{"formula": "RhSn2", "sg": "I4/mcm", "xc": "RPBE", "volume of the conventional unit cell [Å³]": 248.5, "number of formula units Z": 4, "volume per atom [Å³]": 20.71}
{"formula": "orthorhombic Cd2 S1 Te2 Zn1", "sg": "No. 44", "xc": "DFT (LDA)", "unit-cell volume [Å³]": 328.5, "number of formula units Z": 2}
{"formula": "tetragonal B1 Cu1 Hg2 Se4", "sg": "No. 121", "xc": "r²SCAN+rVV10", "unit-cell volume (16 atoms) [Å³]": 357.3}
{"formula": "chalcopyrite NaPN2", "sg": "No. 122", "xc": "r²SCAN+rVV10", "cell volume [Å³]": 170.4, "number of formula units Z": 4, "volume per atom [Å³]": 10.65}
{"formula": "rhombohedral silver bismuth ditelluride", "sg": "No. 166", "xc": "r²SCAN+rVV10", "unit cell volume (hexagonal axes) [Å³]": 348.4, "number of atoms in the cell": 12, "volume per atom [Å³]": 29.03}
{"formula": "geikielite (magnesium titanium trioxide)", "sg": "No. 148", "xc": "HSEsol", "volume of the conventional unit cell (hexagonal axes, Z = 6) [Å³]": 299.1, "volume per atom [Å³]": 9.970}
{"formula": "rhombohedral niobium diboride", "sg": "No. 166", "xc": "DFT-PBEsol", "cell volume (hexagonal axes) [Å³]": 174.9, "number of formula units Z": 6}
{"formula": "orthorhombic Ga1 K1 S3", "sg": "No. 36", "xc": "BEEF-vdW", "unit cell volume (20 atoms) [Å³]": 565.1, "volume per atom [Å³]": 28.26}
{"formula": "gold", "xc": "DFT-PBEsol", "unit cell volume [Å³]": 67.95, "number of atoms in the cell": 4}
{"formula": "cubic Al2 O6 Pb1 Sr1", "sg": "No. 225", "xc": "hybrid DFT (HSE06)", "conventional cell volume [Å³]": 422.9, "number of formula units Z": 4}
{"formula": "rhombohedral Ca1 O6 Sc2 Ti1", "sg": "No. 148", "xc": "DFT-PBEsol", "volume of the unit cell (hexagonal axes, 30 atoms) [Å³]": 389.9, "volume per atom [Å³]": 13.00}
{"formula": "CaB6", "sg": "Pm-3m", "xc": "DFT-PBE", "cell volume [Å³]": 71.33, "number of atoms in the cell": 7}
{"formula": "trigonal Ba2 Mn1 O3", "sg": "No. 164", "xc": "PET-OMat-S (machine-learned potential)", "volume of the conventional unit cell [Å³]": 108.2, "number of formula units Z": 1}
{"formula": "tetragonal BST 50/50", "sg": "No. 123", "xc": "DFT-PBE", "unit cell volume (10 atoms) [Å³]": 126.8}
{"formula": "monoclinic Cr1 F7 V1", "sg": "No. 8", "xc": "r²SCAN+U+rVV10", "conventional cell volume (Z = 2) [Å³]": 214.6, "volume per atom [Å³]": 11.92}
{"formula": "alpha-lithium aluminium oxide", "xc": "DFT-PBE", "unit cell volume (hexagonal axes) [Å³]": 98.65, "number of atoms in the cell": 12}
{"formula": "Ag3PTe4", "sg": "Pmn21", "xc": "hybrid DFT (HSE06)", "conventional cell volume [Å³]": 491.0, "number of atoms in the cell": 16}
{"formula": "PtSe", "sg": "P4/mbm", "xc": "DFT (r2SCAN)", "volume of the conventional unit cell (Z = 4) [Å³]": 165.1}
{"formula": "PdAuAgIn", "sg": "Pmmm", "xc": "TPSS", "cell volume (4 atoms) [Å³]": 69.40, "volume per atom [Å³]": 17.35}
{"formula": "ScSnInC2", "sg": "P-4m2", "xc": "TPSS", "conventional cell volume [Å³]": 102.8, "number of formula units Z": 1}
{"formula": "Hf3Sc3CoSb2", "sg": "P-62m", "xc": "PET-OMat-S (machine-learned potential)", "unit cell volume (Z = 1) [Å³]": 193.2, "volume per atom [Å³]": 21.47}
{"formula": "orthorhombic antimony sulfide bromide", "sg": "No. 62", "xc": "DFT-PBE", "cell volume [Å³]": 372.5, "number of atoms in the cell": 12}
{"formula": "monoclinic Co2 N1 Zr6", "sg": "No. 14", "xc": "DFT (r2SCAN)", "unit cell volume [Å³]": 324.5, "number of formula units Z": 2, "volume per atom [Å³]": 18.03}
{"formula": "alpha-eucryptite (LiAlSiO4)", "sg": "No. 146", "xc": "PBE0", "conventional cell volume (hexagonal axes, Z = 18) [Å³]": 1418, "volume per atom [Å³]": 11.25}
{"formula": "hexagonal Bi3 La5", "sg": "No. 193", "xc": "DFT (r2SCAN)", "volume of the unit cell [Å³]": 554.2, "number of formula units Z": 2}
{"formula": "rhombohedral ordered Cd0.125Hg0.875Te", "sg": "No. 160", "xc": "MACE-MPA-0 (machine-learned potential)", "unit cell volume (hexagonal axes) [Å³]": 1777, "number of atoms in the cell": 48}
{"formula": "Dy5Fe2B7", "sg": "Cmmm", "xc": "DFT-PBE", "unit cell volume (Z = 2) [Å³]": 432.9}
{"formula": "orthorhombic Ag3 Au5", "sg": "No. 38", "xc": "r²SCAN+SOC", "cell volume V (16 atoms) [Å³]": 277.1}
{"formula": "Au6In2Si", "sg": "R-3m", "xc": "DFT (r2SCAN)", "unit cell volume (hexagonal axes, 27 atoms) [Å³]": 523.8, "volume per atom [Å³]": 19.40}
{"formula": "WRuB4", "sg": "P-6m2", "xc": "DFT-PBEsol", "conventional cell volume [Å³]": 54.53, "number of formula units Z": 1}
{"formula": "orthorhombic Al1 Co1 La1", "sg": "No. 57", "xc": "DFT (r2SCAN)", "unit cell volume (12 atoms) [Å³]": 237.0, "volume per atom [Å³]": 19.75}
{"formula": "rhombohedral Al1 Ga2 In1 P4", "sg": "No. 160", "xc": "DFT-PBEsol", "volume of the unit cell (hexagonal axes, 24 atoms) [Å³]": 515.1}